| compound | symmetry | functional | result |
|---|---|---|---|
| GdPb3 | Pm-3m | DFT (r2SCAN) | imaginary part of the interband dielectric function at 3 eV 12; imaginary part of the interband dielectric function at 5 eV 7.3 |
| B2 nickel monoaluminide | - | DFT (r2SCAN) | imaginary part of the interband dielectric function at 0.5 eV 4.2; imaginary part of the interband dielectric function at 0.75 eV 1.4; imaginary part of the interband dielectric function at 1 eV 1.2; imaginary part of the interband dielectric function at 1.25 eV 3.1; imaginary part of the interband dielectric function at 1.5 eV 3.7; imaginary part of the interband dielectric function at 2 eV 5.9 |
| Zr₅Nb | Cmmm | DFT (r2SCAN) | imaginary part of the interband dielectric function at 3 eV 17; imaginary part of the interband dielectric function at 5 eV 9.3 |
| ScPdAuIn | F4̄3m | DFT (r2SCAN) | imaginary part of the interband dielectric function at 3 eV 12; imaginary part of the interband dielectric function at 5 eV 9.1 |
| Li₂CuSn₂ | I4₁/amd | DFT (r2SCAN) | imaginary part of the interband dielectric function at 3 eV 21; imaginary part of the interband dielectric function at 5 eV 6.1 |
| SrCa₂Al₄ | Immm | DFT (r2SCAN) | imaginary part of the interband dielectric function at 3 eV 9.4; imaginary part of the interband dielectric function at 5 eV 4.4 |
| ZnRh₃O₆ | Cmmm | DFT (r2SCAN) | imaginary part of the interband dielectric function at 0.5 eV 38; imaginary part of the interband dielectric function at 0.75 eV 21; imaginary part of the interband dielectric function at 1 eV 13; imaginary part of the interband dielectric function at 1.25 eV 10; imaginary part of the interband dielectric function at 1.5 eV 6.3; imaginary part of the interband dielectric function at 2 eV 2.5 |
| LaAlSi₂ | P3̄m1 | DFT (r2SCAN) | imaginary part of the interband dielectric function at 0.5 eV 51; imaginary part of the interband dielectric function at 0.75 eV 18; imaginary part of the interband dielectric function at 1 eV 15; imaginary part of the interband dielectric function at 1.25 eV 14; imaginary part of the interband dielectric function at 1.5 eV 21; imaginary part of the interband dielectric function at 2 eV 16 |
| Hf₆Zr₂N | Fm3̄m | DFT (r2SCAN) | imaginary part of the interband dielectric function at 3 eV 10; imaginary part of the interband dielectric function at 5 eV 6.9 |
| triiron aluminide (Fe₃Al) | Fm3̄m | DFT (r2SCAN) | imaginary part of the interband dielectric function at 3 eV 14; imaginary part of the interband dielectric function at 5 eV 5.7 |
| distrontium silicide (Sr₂Si) | P6₃/mmc | DFT (r2SCAN) | imaginary part of the interband dielectric function at 3 eV 7.5; imaginary part of the interband dielectric function at 5 eV 7.2 |
| SrZnGaAl₂ | I4mm | DFT (r2SCAN) | imaginary part of the interband dielectric function at 3 eV 20; imaginary part of the interband dielectric function at 5 eV 5.0 |
| YRhBC | P4/nmm | DFT (r2SCAN) | imaginary part of the interband dielectric function at 3 eV 10; imaginary part of the interband dielectric function at 5 eV 5.6 |
| SrAl₇ | Fm3̄m | DFT (r2SCAN) | imaginary part of the interband dielectric function at 3 eV 9.9; imaginary part of the interband dielectric function at 5 eV 2.8 |
| Zr₄Co₃In₁₆ | P4/mmm | DFT (r2SCAN) | imaginary part of the interband dielectric function at 0.5 eV 53; imaginary part of the interband dielectric function at 0.75 eV 45; imaginary part of the interband dielectric function at 1 eV 34; imaginary part of the interband dielectric function at 1.25 eV 30; imaginary part of the interband dielectric function at 1.5 eV 28; imaginary part of the interband dielectric function at 2 eV 22 |
| Ag₆Au₅Zn | C2/m | DFT (r2SCAN) | imaginary part of the interband dielectric function at 0.5 eV 42; imaginary part of the interband dielectric function at 0.75 eV 28; imaginary part of the interband dielectric function at 1 eV 13; imaginary part of the interband dielectric function at 1.25 eV 7.2; imaginary part of the interband dielectric function at 1.5 eV 4.1; imaginary part of the interband dielectric function at 2 eV 1.7 |
| La₂PdSn₆ | Amm2 | DFT (r2SCAN) | imaginary part of the interband dielectric function at 0.5 eV 57; imaginary part of the interband dielectric function at 0.75 eV 55; imaginary part of the interband dielectric function at 1 eV 38; imaginary part of the interband dielectric function at 1.25 eV 30; imaginary part of the interband dielectric function at 1.5 eV 26; imaginary part of the interband dielectric function at 2 eV 18 |
| Zr₂Cu | C2/m | DFT (r2SCAN) | imaginary part of the interband dielectric function at 3 eV 13; imaginary part of the interband dielectric function at 5 eV 8.0 |
| SrAg₄Au₂ | Cmmm | DFT (r2SCAN) | imaginary part of the interband dielectric function at 3 eV 3.2; imaginary part of the interband dielectric function at 5 eV 4.5 |
| La₄CuAl | P2₁/m | DFT (r2SCAN) | imaginary part of the interband dielectric function at 3 eV 9.6; imaginary part of the interband dielectric function at 5 eV 4.8 |
| Ca₄Ni₃In₁₆ | P4/mmm | DFT (r2SCAN) | imaginary part of the interband dielectric function at 0.5 eV 84; imaginary part of the interband dielectric function at 0.75 eV 72; imaginary part of the interband dielectric function at 1 eV 63; imaginary part of the interband dielectric function at 1.25 eV 45; imaginary part of the interband dielectric function at 1.5 eV 47; imaginary part of the interband dielectric function at 2 eV 26 |
| LaPt₄Ga | Cmmm | DFT (r2SCAN) | imaginary part of the interband dielectric function at 0.5 eV 81; imaginary part of the interband dielectric function at 0.75 eV 59; imaginary part of the interband dielectric function at 1 eV 44; imaginary part of the interband dielectric function at 1.25 eV 34; imaginary part of the interband dielectric function at 1.5 eV 25; imaginary part of the interband dielectric function at 2 eV 21 |
| LaNi4Ge2 | R-3m | DFT (r2SCAN) | imaginary part of the interband dielectric function at 3 eV 9.9; imaginary part of the interband dielectric function at 5 eV 7.0 |
| Bi4Au3O12 | Im-3 | DFT (r2SCAN) | imaginary part of the interband dielectric function at 3 eV 4.2; imaginary part of the interband dielectric function at 5 eV 4.5 |
| MgPtZn₄ | F4̄3m | DFT (r2SCAN) | imaginary part of the interband dielectric function at 3 eV 29; imaginary part of the interband dielectric function at 5 eV 7.0 |
| SrPt₂Al₂ | I4/mmm | DFT (r2SCAN) | imaginary part of the interband dielectric function at 0.5 eV 50; imaginary part of the interband dielectric function at 0.75 eV 39; imaginary part of the interband dielectric function at 1 eV 24; imaginary part of the interband dielectric function at 1.25 eV 30; imaginary part of the interband dielectric function at 1.5 eV 27; imaginary part of the interband dielectric function at 2 eV 13 |
| Sc2Pt2Au | P4/mbm | DFT (r2SCAN) | imaginary part of the interband dielectric function at 3 eV 12; imaginary part of the interband dielectric function at 5 eV 9.1 |
| LuZn₂ | Imma | DFT (r2SCAN) | imaginary part of the interband dielectric function at 0.5 eV 51; imaginary part of the interband dielectric function at 0.75 eV 68; imaginary part of the interband dielectric function at 1 eV 48; imaginary part of the interband dielectric function at 1.25 eV 26; imaginary part of the interband dielectric function at 1.5 eV 18; imaginary part of the interband dielectric function at 2 eV 12 |
| WFe2B4 | Immm | DFT (r2SCAN) | imaginary part of the interband dielectric function at 3 eV 16; imaginary part of the interband dielectric function at 5 eV 10 |
| BaPdPtGe₂ | I4̄m2 | DFT (r2SCAN) | imaginary part of the interband dielectric function at 3 eV 6.1; imaginary part of the interband dielectric function at 5 eV 6.3 |
| Ca₂Pd₇InP₃ | I4̄m2 | DFT (r2SCAN) | imaginary part of the interband dielectric function at 3 eV 7.7; imaginary part of the interband dielectric function at 5 eV 5.4 |
| Ta2GeC | R3m | DFT (r2SCAN) | imaginary part of the interband dielectric function at 3 eV 19; imaginary part of the interband dielectric function at 5 eV 11 |